crystal, space group, method, remark, result
NaNbO2, "P63/mmc, hexagonal", GGA-PBEsol, -, volume of the unit cell 86.48 Å³; number of atoms in the cell 8; volume per atom 10.81 Å³
Sc2Ga2AlN5, R3m, MACE-MPA-0 (machine-learned potential), -, volume of the unit cell (hexagonal axes) 305.4 Å³; number of atoms in the cell 30; volume per atom 10.18 Å³
Ni3GeSi2, "Pmm2, orthorhombic", PET-OMat-S (machine-learned potential), doubtful, volume of the unit cell (12 atoms) 145.6 Å³; volume per atom 12.13 Å³
LaGdV2O8, I-4m2, GGA-PBE, -, volume of the unit cell 354.4 Å³; number of atoms in the cell 24; volume per atom 14.77 Å³